When Ag2PbIrBr8 (space group P2/m) is calculated with r2SCAN+rVV10, the first-neighbor distance r(Ir–Br) is 2.46 Å, the first-neighbor distance r(Ag–Br) is 2.74 Å and the first-neighbor distance r(Pb–Br) is 3.01 Å.